Calculated properties

When C9H21Cl2N3OPt (P-1, #2) is calculated with r²SCAN+rVV10, the field gradient Vzz (O) is -13.2 ×10²¹ V/m², the field gradient's asymmetry (O) is 0.43, the quadrupole coupling size (O) is 8.18 MHz and the highest NQR line (O) is 2.37 MHz.
We ran r²SCAN on Ho2Ni2Al (Immm, #71) and found that its field gradient Vzz (Ni) is 5.05 ×10²¹ V/m², its field gradient's asymmetry (Ni) is 0.06, its quadrupole coupling size (Ni) is 19.8 MHz, its highest NQR line (Ni) is 9.89 MHz, its field gradient Vzz (Al) is 2.03 ×10²¹ V/m² and its field gradient's asymmetry (Al) is 0.61.
When Ca2Pd5Bi (I4mm, #107) is calculated with r²SCAN, the field gradient Vzz (Ca) is -1.12 ×10²¹ V/m², the field gradient's asymmetry (Ca) is 0.34, the quadrupole coupling size (Ca) is 1.11 MHz, the highest NQR line (Ca) is 0.234 MHz, the field gradient Vzz (Bi) is 29.5 ×10²¹ V/m² and the field gradient's asymmetry (Bi) is 0.00.
We ran r²SCAN+rVV10 on C10H8CdCl2N2 (Pban, #50) and found that its field gradient Vzz (N) is -7.12 ×10²¹ V/m², its field gradient's asymmetry (N) is 0.23, its quadrupole coupling size (N) is 3.52 MHz, its highest NQR line (N) is 2.85 MHz, its field gradient Vzz (Cd) is -7.74 ×10²¹ V/m² and its field gradient's asymmetry (Cd) is 0.02.
When ordered ScMg0.25Zn0.75 (P4/mmm, #123) is calculated with r²SCAN, the field gradient Vzz (Mg) is -0.17 ×10²¹ V/m², the field gradient's asymmetry (Mg) is 0.00, the quadrupole coupling size (Mg) is 0.827 MHz and the highest NQR line (Mg) is 0.248 MHz.
We ran r²SCAN on La2Rh2Pd (Immm) and found that its field gradient Vzz (La) is 5.74 ×10²¹ V/m², its field gradient's asymmetry (La) is 0.57, its quadrupole coupling size (La) is 28.6 MHz, its highest NQR line (La) is 5.92 MHz, its field gradient Vzz (Rh) is 15.4 ×10²¹ V/m² and its field gradient's asymmetry (Rh) is 0.20.
We ran r²SCAN on Y2NiGa (P21/m, #11) and found that its field gradient Vzz (Ni) is 5.53 ×10²¹ V/m², its field gradient's asymmetry (Ni) is 0.49, its quadrupole coupling size (Ni) is 21.7 MHz, its highest NQR line (Ni) is 11.3 MHz, its field gradient Vzz (Ga) is 6.10 ×10²¹ V/m² and its field gradient's asymmetry (Ga) is 0.20.
When Ca2Sn2As3 (C2/m, #12) is calculated with r²SCAN+rVV10, the field gradient Vzz (Ca) is 2.31 ×10²¹ V/m², the field gradient's asymmetry (Ca) is 0.03, the quadrupole coupling size (Ca) is 2.28 MHz, the highest NQR line (Ca) is 0.489 MHz, the field gradient Vzz (Sn) is -6.55 ×10²¹ V/m² and the field gradient's asymmetry (Sn) is 0.04.
When Ba2PtCu6Ga (R-3m) is calculated with r²SCAN, the field gradient Vzz (Ba) is -4.71 ×10²¹ V/m², the field gradient's asymmetry (Ba) is 0.00, the quadrupole coupling size (Ba) is 26.9 MHz, the highest NQR line (Ba) is 13.4 MHz, the field gradient Vzz (Cu) is -5.70 ×10²¹ V/m² and the field gradient's asymmetry (Cu) is 0.45.
We ran r²SCAN on Sc5In (Cmmm, #65) and found that its field gradient Vzz (In) is 3.71 ×10²¹ V/m², its field gradient's asymmetry (In) is 0.52, its quadrupole coupling size (In) is 69.3 MHz and its highest NQR line (In) is 11.3 MHz.
We ran r²SCAN+rVV10 on TlCaInCl6 (P-31c, #163) and found that its field gradient Vzz (Tl) is -1.23 ×10²¹ V/m², its field gradient's asymmetry (Tl) is 0.00, its field gradient Vzz (Ca) is 0.76 ×10²¹ V/m², its field gradient's asymmetry (Ca) is 0.00, its quadrupole coupling size (Ca) is 0.752 MHz and its highest NQR line (Ca) is 0.161 MHz.
When Mg14MnBi (Amm2, #38) is calculated with r²SCAN, the field gradient Vzz (Mn) is 2.47 ×10²¹ V/m², the field gradient's asymmetry (Mn) is 0.02, the quadrupole coupling size (Mn) is 19.7 MHz, the highest NQR line (Mn) is 5.91 MHz, the field gradient Vzz (Bi) is -12.7 ×10²¹ V/m² and the field gradient's asymmetry (Bi) is 0.62.